Calculated properties

4H-carborundum, pair made of a phosphorus-on-silicon substitution and a phosphorus-on-carbon substitution
functional: HSE06
metastable ε(2+/+) − E_v: 2.47 eV
metastable E_c − ε(2+/+): 0.67 eV
metastable ε(+/0) − E_v: 2.46 eV
metastable E_c − ε(+/0): 0.68 eV